Computed values

* Ta5Os in P4/mmm, no. 123: r2SCAN-L conventional cell volume (Z = 1) 104.6 Å³, volume per atom 17.44 Å³
* SrTi15C12O6 in P-31m: r2SCAN unit cell volume (34 atoms) 380.8 Å³
* LaRh2O5 in Pnma, no. 62: r2SCAN volume of the unit cell 376.0 Å³, number of atoms in the cell 32
* PbTiTe3 in R3m: LDA volume of the unit cell (hexagonal axes, Z = 3) 427.4 Å³
* chrome carbide (Cr3C2) in Pnma, no. 62: r2SCAN-L unit cell volume 174.8 Å³, number of formula units Z 4, volume per atom 8.740 Å³
* KAlO2 in P-3m1: PBEsol unit cell volume 44.84 Å³, number of atoms in the cell 4, volume per atom 11.21 Å³
* PbEuSe2 in R-3m, no. 166: r2SCAN+rVV10 unit-cell volume (hexagonal axes) 347.3 Å³, number of atoms in the cell 12, volume per atom 28.94 Å³
* Fe2Si3 in P-4c2: PET-OMAD-S (machine-learned potential) volume of the unit cell 233.4 Å³, number of atoms in the cell 20
* chalcopyrite GaAlAs2: PET-OMat-S+D3(BJ) (machine-learned potential) unit cell volume 365.8 Å³, number of formula units Z 4
* SnZn2O3 in P3m1: PBEsol volume of the unit cell (Z = 2) 164.0 Å³
* InY2AlN4 in P3m1, no. 156: PBEsol volume of the unit cell 123.0 Å³, number of atoms in the cell 8
* ZrTiNb2Ni4Si8 in I4mm, no. 107: PBEsol unit cell volume 440.7 Å³, number of atoms in the cell 32, volume per atom 13.77 Å³
* Al3PSb2 in I4/mmm: PBE unit cell volume 258.4 Å³, number of formula units Z 2
* Ruddlesden-Popper Sr2TiO4 in I4/mmm: r2SCAN volume of the conventional unit cell 190.3 Å³, number of formula units Z 2, volume per atom 13.59 Å³
* TaZn5Ga3 in Cmcm, no. 63: r2SCAN unit-cell volume 537.5 Å³, number of atoms in the cell 36, volume per atom 14.93 Å³
* Fe6Co2NiSi3 in Imm2, no. 44: HSE12 unit-cell volume 275.6 Å³, number of formula units Z 2
* Mg5Pd10Si16 in F-43m: r2SCAN cell volume (Z = 4) 1990 Å³
* KBa2ScTe4 in Cmmm, no. 65: r2SCAN unit cell volume (16 atoms) 625.8 Å³, volume per atom 39.11 Å³
* titanium monotelluride (TiTe) in P-6m2, no. 187: HSE06 unit cell volume (Z = 1) 41.31 Å³
* KAlSb in C2/m, no. 12: HSE06 unit cell volume (Z = 4) 396.6 Å³
* GaAl3As3Bi in Pmm2, no. 25: GFN1-xTB (tight binding) cell volume V 205.4 Å³, number of atoms in the cell 8
* Ba(BF4)F in P21, no. 4: r2SCAN unit cell volume (14 atoms) 189.3 Å³
* NaMgPtSi in P63mc, no. 186: r2SCAN unit cell volume 154.2 Å³, number of atoms in the cell 8, volume per atom 19.28 Å³
* AgCd2InS4 in I-42m, no. 121: HSE06 unit cell volume (16 atoms) 402.4 Å³
* Ga2NAs in P-4m2: revPBE+D3(BJ) unit cell volume (Z = 1) 66.28 Å³
* Ag2NiSn in Fm-3m, no. 225: PET-OMat-S (machine-learned potential) unit cell volume 277.3 Å³, number of formula units Z 4
* CeNiGa6 in P4/mmm, no. 123: r2SCAN volume of the conventional unit cell (Z = 1) 141.5 Å³
* Bi2Sb2PO4Cl in Cm, no. 8: MACE-MPA-0 (machine-learned potential) volume of the unit cell (20 atoms) 387.7 Å³, volume per atom 19.39 Å³
* K4CuO2Br2 in Ibam, no. 72: r2SCAN+rVV10 conventional cell volume 927.4 Å³, number of formula units Z 4, volume per atom 25.76 Å³
* ScYTa2O8 in P2, no. 3: r2SCAN+rVV10 cell volume V (Z = 1) 144.1 Å³
* ZrTi2TaN4 in R3m, no. 160: PET-OMAD-S (machine-learned potential) volume of the conventional unit cell (hexagonal axes, Z = 3) 244.9 Å³
* LuSeI in Pmmn, no. 59: r2SCAN volume of the conventional unit cell (6 atoms) 213.9 Å³, volume per atom 35.65 Å³